{"formula": "Sc3Ag3MnSe8", "sg": "R-3m, rhombohedral", "xc": "PET-OMat-S (machine-learned potential)", "unit cell volume (hexagonal axes, Z = 3) [Å³]": 1044, "volume per atom [Å³]": 23.20}
{"formula": "Ta2CuAl", "sg": "Pmmm, orthorhombic", "xc": "PET-OMat-S (machine-learned potential)", "cell volume (4 atoms) [Å³]": 63.71, "volume per atom [Å³]": 15.93}
{"formula": "InBPAs", "sg": "Pmn2_1, orthorhombic", "xc": "MACE-MPA-0 (machine-learned potential)", "volume of the conventional unit cell (Z = 2) [Å³]": 156.9}
{"formula": "LiAsO3", "sg": "Fddd, orthorhombic", "xc": "DFT-r2SCAN", "conventional cell volume [Å³]": 764.0, "number of formula units Z": 16}
{"formula": "K5H3F2", "sg": "C2/m, monoclinic", "xc": "DFT-PBEsol", "cell volume V (20 atoms) [Å³]": 402.2, "volume per atom [Å³]": 20.11}
{"formula": "Ba2MgO3", "sg": "C2/c, monoclinic", "xc": "DFT-PBEsol", "cell volume V (Z = 8) [Å³]": 830.0}
{"formula": "WSe3", "sg": "P4/nmm, tetragonal", "xc": "rev-vdW-DF2", "unit cell volume [Å³]": 275.6, "number of atoms in the cell": 8}
{"formula": "Lu2RuNi3", "sg": "R-3m, rhombohedral", "xc": "DFT-r2SCAN", "conventional cell volume (hexagonal axes) [Å³]": 269.9, "number of formula units Z": 3}